| crystal | space group | system | method | result |
|---|---|---|---|---|
| V<sub>3</sub>Ti<sub>2</sub>C<sub>4</sub> | C2/m, No. 12 | Ta-on-vanadium substitution (Ta<sub>V</sub>) (6-fold site), 1 of 9 replaced | DFT-PBEsol | electronic DOS in a window of about ±0.4 eV centered on the Fermi energy 0.424 states/eV per atom |
| Ti3WMo2B4 | Amm2 | neutral Mo vacancy, 30-atom cell | DFT-r2SCAN | electronic DOS in a window of about ±0.4 eV centered on the Fermi energy 0.434 states/eV per atom |
| Ba2LaLuPd4P4 | C2/m | - | r2SCAN+SOC | electronic DOS in a window of about ±0.4 eV centered on the Fermi energy 0.274 states/eV per atom |
| A15 AlMo<sub>3</sub> | Pm-3n, No. 223 | - | DFT-r2SCAN | electronic DOS in a window of about ±0.4 eV centered on the Fermi energy 0.418 states/eV per atom; Γ-point frequency of the computational cell's topmost phonon branch 353.2 cm^-1 |
| Ga<sub>6</sub>PdBa | P4/mmm, No. 123 | - | DFT-HSE06 | electronic DOS in a window of about ±0.4 eV centered on the Fermi energy 0.259 states/eV per atom |
| Al<sub>3</sub>Rh<sub>2</sub>Hf<sub>3</sub> | P-62m, No. 189 | neutral Hf antisite on the Rh site (Hf<sub>Rh</sub>), simulation box of 24 atoms | DFT-PBEsol | electronic DOS in a window of about ±0.4 eV centered on the Fermi energy 0.574 states/eV per atom |
| FeTiBa<sub>2</sub>O<sub>6</sub> | Fm-3m, No. 225 | neutral Ti vacancy (V<sub>Ti</sub>), simulation box of 40 atoms | DFT-HSE06 | electronic DOS in a window of about ±0.4 eV centered on the Fermi energy 0.154 states/eV per atom; spin polarization P close to the Fermi level -30.37 %; total magnetic moment per cell 12.03 Bohr magnetons; maximum site-projected spin moment 2.991 Bohr magnetons |
| Ir<sub>3</sub>ZrB<sub>4</sub> | P6<sub>3</sub>/m, No. 176 | - | HISS | electronic DOS in a window of about ±0.4 eV centered on the Fermi energy 0.200 states/eV per atom |
| GaPd<sub>2</sub>Sr | C2/m, No. 12 | Li-on-Ga substitution (Li<sub>Ga</sub>) (site 2 of 2), 1 of 9 replaced | DFT-PBEsol | electronic DOS in a window of about ±0.4 eV centered on the Fermi energy 0.386 states/eV per atom |
| SnGe<sub>5</sub>P<sub>6</sub> | Cm, No. 8 | at 6 gigapascals | LDA+SOC | electronic DOS in a window of about ±0.4 eV centered on the Fermi energy 0.125 states/eV per atom |
| NiPd<sub>3</sub>Co<sub>2</sub>Fe<sub>6</sub> | P4mm, No. 99 | Cu-on-Co substitution (Cu<sub>Co</sub>) (site 2 of 2), 25% Cu doping | optB88-vdW | electronic DOS in a window of about ±0.4 eV centered on the Fermi energy 0.853 states/eV per atom; spin polarization P close to the Fermi level -51.49 %; total magnetic moment per cell 40.38 Bohr magnetons; maximum site-projected spin moment 2.815 Bohr magnetons |
| Hf<sub>3</sub>Sc<sub>2</sub>YN<sub>6</sub> | C2/m, No. 12 | +1% isotropic strain within the (010) plane | DFT-PBEsol | electronic DOS in a window of about ±0.4 eV centered on the Fermi energy 0.238 states/eV per atom; ΔE vs. the undeformed cell 3.624 meV atom⁻¹; mean in-plane stress σ<sub>∥</sub> (positive = tensile) 5.029 GPa |